Simulation summary

Within r2SCAN, CuPt5 (Cmmm, no. 65) is found to have a density of states N(E) averaged over approximately E_F ± 0.2 eV of 0.957 states/eV per atom.